Simulation summary

crystal	symmetry	theory	mean hole mass [mₑ]
Sr₃InP₃	Pnma, orthorhombic	r2SCAN+rVV10, averaged at 300 K	0.63